Calculated properties

| crystal | symmetry | case | method | result |
|---|---|---|---|---|
| Ti4MoC4N | No. 166 | - | DFT (r2SCAN) | ε_1 at 633 nm 4.9; ε_2 at 633 nm 10 |
| K2TlVCl6 | No. 2 | - | r2SCAN+U+rVV10 | formation energy per atom -1.73 eV per atom |
| V4O7F5 | No. 1 | - | r2SCAN+U | V/N 12.3 Å3/atom |
| trilithium tantalate | No. 13 | neutral lithium vacancy (VLi) (site 6 of 6), 48 atoms/cell | DFT-PBEsol | total magnetization of the cell 0.990 Bohr magnetons; max. atomic spin moment m_s 0.138 Bohr magnetons |